Calculated properties

Compound  Space group  Method  Mean imaginary dielectric constant ε₂ due to interband transitions at wavelengths of 800 to 2500 nm
AcAuGa6  P4/mmm  r2SCAN  52